Computed values

Lu$_{3}$TeS$_{2}$ (#164)
functional: r2SCAN meta-GGA
volume of the unit cell (6 atoms): 130.7 Å³

LiNbO3-type MnTiO$_{3}$
functional: r2SCAN+U
volume of the conventional unit cell (hexagonal axes, 30 atoms): 323.4 Å³

LaTaO4 (Cmc21)
functional: r2SCAN meta-GGA
unit-cell volume (Z = 4): 329.0 Å³

SnSe (P63mc)
functional: HSE06+D3
unit cell volume: 109.1 Å³
number of formula units Z: 2

Mo$_{2}$Al$_{3}$ (#83)
functional: r2SCAN meta-GGA
volume of the conventional unit cell: 151.0 Å³
number of formula units Z: 2

Tl3ZnCl5 (I4/mcm)
functional: PET-OMat-S (machine-learned potential)
unit-cell volume (36 atoms): 1086 Å³

ZrIrGe (#62)
functional: rev-vdW-DF2
conventional cell volume: 202.7 Å³
number of atoms in the cell: 12

MnCuSn (#62)
functional: r2SCAN meta-GGA
unit cell volume: 198.5 Å³
number of atoms in the cell: 12